First-principles data

Task: estimate the r2SCAN with HSE06 band edges result for antimony incorporated on the tin sublattice (Sb(Sn)) in Ga4SnS7 (Pc).
Answer: ZPL energy for hole capture by the 0 charge state 2.24 eV, relaxation energy E_rel (hole capture, initial charge 0) 0.98 eV, average phonon energy ⟨ħω⟩ for hole trapping at a defect of charge 0 21 meV, lower limit on the Huang–Rhys factor for hole capture by a center of charge 0 47.1, classical barrier ΔE_b for non-radiative hole capture in the 0 charge state 0.41 eV and peak photon energy emitted if hole capture by the 0 charge state is radiative 1.26 eV

Task: estimate the r2SCAN+rVV10 result for the (110) surface of La5RuTe2 (Pbam) (ending in La over La and Te).
Answer: vacuum work function 2.72 eV